Computed values

Compound  Symmetry  Case  Functional  Remark  Result  expt.
tetragonal Pd₂PtSn  P4/mmm, No. 123  -  LAK  -  D(E) averaged from about 0.2 eV below to about 0.2 eV above E_F 0.268 states/eV per atom; average electron speed at the Fermi level 2.579 10⁵ m/s  -
monoclinic WTaAl₆  C2/m, No. 12  -  MS-B86bl  -  D(E) averaged from about 0.2 eV below to about 0.2 eV above E_F 0.397 states/eV per atom  -
hexagonal Zr₂BTe  P6₃/mmc, No. 194  -  r2SCAN+SOC  -  D(E) averaged from about 0.2 eV below to about 0.2 eV above E_F 0.481 states/eV per atom  -
NiFe  Pm-3m  -  DFT-HSE06  -  D(E) averaged from about 0.2 eV below to about 0.2 eV above E_F 0.702 states/eV per atom; near-E_F spin polarization -65.23 %; max. atomic spin moment m_s 3.486 μ_B  Fe0.5Ni0.5 (alloy, Fm-3m): ordered moment 2.6 μB (for Fe, neutron diffraction and magnetometry)
tetragonal La₂Pt₄InSi₃  P-4m2, No. 115  +1% equibiaxial strain in (001)  TASK  -  D(E) averaged from about 0.2 eV below to about 0.2 eV above E_F 0.423 states/eV per atom  -
Au2NiGa  P4/mmm  on the lattice of Ir2NiGa  DFT-r2SCAN  -  D(E) averaged from about 0.2 eV below to about 0.2 eV above E_F 0.350 states/eV per atom; average electron speed at the Fermi level 6.090 10⁵ m/s; max. atomic spin moment m_s 0.000 μ_B  -
rhombohedral Ca₂RhPt₃  R-3m, No. 166  -  DFT (LDA)  -  D(E) averaged from about 0.2 eV below to about 0.2 eV above E_F 0.387 states/eV per atom  -
TiAs  P63/mmc  -  DFT-PBEsol  -  D(E) averaged from about 0.2 eV below to about 0.2 eV above E_F 0.422 states/eV per atom  -
cubic RuIr₃  Pm-3m, No. 221  -  vdW-DF3-opt2  -  D(E) averaged from about 0.2 eV below to about 0.2 eV above E_F 0.944 states/eV per atom; average electron speed at the Fermi level 6.362 10⁵ m/s; total-energy difference E − E_I4/mmm -0.42 meV/atom  -
monoclinic TiNi₂Al₅  P2/m, No. 10  -  DFT-r2SCAN  -  D(E) averaged from about 0.2 eV below to about 0.2 eV above E_F 0.549 states/eV per atom  -
tetragonal UCu₂Ge₂  I4/mmm, No. 139  (100) face, d_slab = 7.9 Å  DFT-PBEsol  -  D(E) averaged from about 0.2 eV below to about 0.2 eV above E_F 1.665 states/eV per atom; near-E_F spin polarization 68.38 %; max. atomic spin moment m_s 2.488 μ_B  -
tetragonal ZnNiP  I4/mmm, No. 139  in the MgNiP lattice  DFT-HSE06  -  D(E) averaged from about 0.2 eV below to about 0.2 eV above E_F 0.202 states/eV per atom  -
monoclinic PdAuCu₃  C2/c, No. 15  -  SG4  -  D(E) averaged from about 0.2 eV below to about 0.2 eV above E_F 0.314 states/eV per atom  -
tetragonal Cu₃AlTe₄  I-42m, No. 121  uniaxial [001] strain of -1%  DFT-PBEsol  -  D(E) averaged from about 0.2 eV below to about 0.2 eV above E_F 0.591 states/eV per atom; E_strained − E_unstrained 0.205 meV/atom; σ_uniaxial (tensile > 0) -0.218 GPa  -
cubic Mo₃Cu  Pm-3n, No. 223  in the Mo₃Al lattice  DFT-PBEsol  doubtful: the average over energy may be far from the value at the Fermi level itself, and can even change the other way  D(E) averaged from about 0.2 eV below to about 0.2 eV above E_F 0.813 states/eV per atom  -
tetragonal CuZrP₂  P4/nmm, No. 129  P = 6 GPa  DFT-r2SCAN  -  D(E) averaged from about 0.2 eV below to about 0.2 eV above E_F 0.304 states/eV per atom  -
tetragonal HfAg₂  P4/nmm, No. 129  P = 2.5 GPa  r2SCAN+SOC  doubtful  D(E) averaged from about 0.2 eV below to about 0.2 eV above E_F 0.334 states/eV per atom  -
InGa2AlSb4  C2/m  -  vdW-DF-C09  -  D(E) averaged from about 0.2 eV below to about 0.2 eV above E_F 0.545 states/eV per atom  -
monoclinic CuAsSe₄  C2/m, No. 12  shear strain of +3.6% between the [100] and [010] directions  DFT-HSE06  -  D(E) averaged from about 0.2 eV below to about 0.2 eV above E_F 0.424 states/eV per atom  -
Zr4AuAlN2  P-6m2  -  r2SCAN+SOC  -  D(E) averaged from about 0.2 eV below to about 0.2 eV above E_F 0.398 states/eV per atom  -
trigonal SrScAg₂Ga₂  P-3m1, No. 164  under uniaxial strain of +2.25% in the [0001] direction, other dimensions fixed  DFT-PBEsol  -  D(E) averaged from about 0.2 eV below to about 0.2 eV above E_F 0.530 states/eV per atom; E_strained − E_unstrained 2.999 meV/atom; σ_uniaxial (tensile > 0) 1.947 GPa  -
tetragonal TiAgSi₂  P4/nmm, No. 129  in the HfAgSi₂ lattice  DFT-PBEsol  -  D(E) averaged from about 0.2 eV below to about 0.2 eV above E_F 0.522 states/eV per atom  -
rhombohedral Sn₅C₄O  R-3m, No. 166  -  OFR2  -  D(E) averaged from about 0.2 eV below to about 0.2 eV above E_F 0.195 states/eV per atom  -
rhombohedral CoAg  R-3m, No. 166  -0.8% equibiaxial strain in (0001)  DFT-HSE06  doubtful: the run may have ended in a false, metastable or unconverged electronic or spin state  D(E) averaged from about 0.2 eV below to about 0.2 eV above E_F 0.454 states/eV per atom; near-E_F spin polarization -52.96 %; max. atomic spin moment m_s 2.201 μ_B  -
tetragonal Ce₂NiRh₅B₂  I4/mmm, No. 139  -  DFT-PBEsol  doubtful  D(E) averaged from about 0.2 eV below to about 0.2 eV above E_F 1.616 states/eV per atom  -
cubic Mg₆Al₂N  Fm-3m, No. 225  in the Mg₆In₂N lattice  WC  -  D(E) averaged from about 0.2 eV below to about 0.2 eV above E_F 0.456 states/eV per atom  -
tetragonal TaNbRu₃Co₃  P-4m2, No. 115  -  DFT-r2SCAN  -  D(E) averaged from about 0.2 eV below to about 0.2 eV above E_F 1.026 states/eV per atom  -
orthorhombic MnCoAs₃  Cmmm, No. 65  -  rev-vdW-DF2  -  D(E) averaged from about 0.2 eV below to about 0.2 eV above E_F 0.554 states/eV per atom; near-E_F spin polarization -32.73 %; max. atomic spin moment m_s 3.127 μ_B  -
orthorhombic TaWIrPt₅  Amm2, No. 38  -  DFT-r2SCAN  -  D(E) averaged from about 0.2 eV below to about 0.2 eV above E_F 0.578 states/eV per atom; Voigt–Reuss–Hill shear modulus 110.2 GPa; isotropic Young's modulus in the Voigt–Reuss–Hill (VRH) scheme 294.9 GPa; polycrystalline Poisson's ratio ν (Hill average) 0.338; longitudinal sound velocity v_l (polycrystalline) 4.650 km/s; speed of sound (shear waves, polycrystal) 2.303 km/s  -
cubic EuRh₂  Fd-3m, No. 227  -1.2% equibiaxial strain in (001)  PBEsol+U  -  D(E) averaged from about 0.2 eV below to about 0.2 eV above E_F 1.380 states/eV per atom; near-E_F spin polarization 46.33 %; max. atomic spin moment m_s 6.689 μ_B  -
monoclinic Y₂NiGe  P2₁/m, No. 11  -  DFT-PBEsol  -  D(E) averaged from about 0.2 eV below to about 0.2 eV above E_F 0.521 states/eV per atom; Voigt–Reuss–Hill shear modulus 42.08 GPa; isotropic Young's modulus in the Voigt–Reuss–Hill (VRH) scheme 108.4 GPa; polycrystalline Poisson's ratio ν (Hill average) 0.288; longitudinal sound velocity v_l (polycrystalline) 4.809 km/s; speed of sound (shear waves, polycrystal) 2.626 km/s  -
TaW3  P4/nmm  -  r2SCAN+rVV10+SOC  -  D(E) averaged from about 0.2 eV below to about 0.2 eV above E_F 0.340 states/eV per atom  -